cadmium hydroxide bromide (Cd(OH)Br) (P63mc)
functional: r2SCAN+rVV10 shifted to the HSE06 gap
threshold energy for direct absorption of 1 per micrometer: 3.07 eV
calculated excess of the optical onset over the energy gap: 0.17 eV
threshold energy for direct absorption of 10 per micrometer: 4.93 eV
direct absorption coefficient at 589 nm: 0.00 per μm
photovoltaic efficiency limit of a 0.5 μm film from direct optical transitions: 3.7 %

InPt2Te3 (P-3m1)
functional: r2SCAN+rVV10
volume: 25 Å³/atom

InAuPt2 (P4/mmm)
functional: DFT-r2SCAN
ρ × λ (worst axis): 31.1 ×10⁻¹⁶ Ω m²

Cr4GeSiC2 (P-6m2)
functional: DFT-r2SCAN
remark: metallic, and in good metals electrons carry most of the heat
bulk-to-shear modulus ratio: 1.66
longitudinal elastic wave velocity (v_l): 6.39 km/s
transverse wave speed c_T: 3.70 km/s
mean sound velocity v_m: 4.10 km/s
T_D: 544 K
amorphous limit of the lattice thermal conductivity: 1.5 W/(m K)

MgFeF4 (Cmmm), (010) surface, ending in F over MgFeF2
functional: r2SCAN+U
shift of the outer F atoms toward the vacuum, relative to the slab midplane: -0.07 Å

FeTlI3 (Pnma)
functional: r2SCAN+U+rVV10
magnetic moment per atom: 0.0 Bohr magnetons per atom

ordered Hf0.5Ti0.5Si (P21/m)
functional: DFT-r2SCAN
ratio of absorption cross-section to particle volume for a small sphere suspended in water at wavelengths of 400 to 700 nm: 14 μm²/μm³
ratio of absorption cross-section to particle volume for a small sphere suspended in water at wavelengths of 700 to 1350 nm: 5.1 μm²/μm³

PuLi3As2 (P-3m1)
functional: DFT-r2SCAN
volume: 18 Å³/atom